CaReN2 [P4/mmm]; r²SCAN; CIE L* 78; a* -5; b* value -2; C* (CIELAB color) 5